Formula; Symmetry; Theory; Electron effective mass mn* (density of states) [m0]; Effective density of states for electrons at T = 300 K [cm⁻³]; Energy of the next conduction band above the lowest one [eV]; Effective mass of holes [m0]; mdh* [m0]; 300 K effective density of valence-band states NV [cm⁻³]
AcTh2GeN5; I4/mcm, no. 140; DFT (r2SCAN); 1.8; 5.9e+19; 0.45; 0.77; 2.4; 9.1e+19
KCd2GaO4; I-42m, no. 121; DFT (r2SCAN); 0.22; 2.7e+18; 4.97; 1.6; 4.2; 2.2e+20